Calculated properties

compound, symmetry, functional, result
InN8Sc6Y, C2/m, DFT-PBEsol, unit cell volume (32 atoms) 377.2 Å³; volume per atom 11.79 Å³
Mo2TaTi4W2, C2/m, DFT-PBEsol, conventional cell volume 285.8 Å³; number of atoms in the cell 18
tin selenide, Pm-3m, DFT (r2SCAN), volume of the unit cell (Z = 1) 49.38 Å³; volume per atom 24.69 Å³
C11H19NO4, P1, r2SCAN+rVV10, unit cell volume (Z = 1) 285.9 Å³
AlSbTi6, Pm-3, DFT (r2SCAN), unit cell volume 141.0 Å³; number of atoms in the cell 8
Ca3GaNi5, Imma, DFT (r2SCAN), cell volume V 565.6 Å³; number of atoms in the cell 36
Ge2KP3Si, Pmc21, r2SCAN+rVV10, unit cell volume (Z = 2) 343.6 Å³
BaMg2Si2, P4/nmm, DFT (r2SCAN), conventional cell volume (Z = 4) 481.8 Å³